formula  symmetry  functional  result
Al2NP  No. 51  r2SCAN+D3(BJ)  volume of the conventional unit cell (Z = 2) 112.7 Å³
YFe3Rh2  No. 191  PBE  volume of the conventional unit cell (6 atoms) 94.32 Å³; volume per atom 15.72 Å³
SnWO4  Pnna  HSE06  volume of the conventional unit cell 332.9 Å³; number of atoms in the cell 24
SrNiO3  P63mc  TPSS  volume of the conventional unit cell (10 atoms) 121.9 Å³; volume per atom 12.19 Å³
GaMoO4  No. 12  r2SCAN+D4  volume of the conventional unit cell (Z = 4) 247.4 Å³
calcium titanium oxide  No. 74  PBEsol  volume of the conventional unit cell (20 atoms) 221.4 Å³
GaAl3S6  Cm  r2SCAN  volume of the conventional unit cell 377.0 Å³; number of formula units Z 2
RbNaRe2O8  C2/m  r2SCAN  volume of the conventional unit cell 409.9 Å³; number of formula units Z 2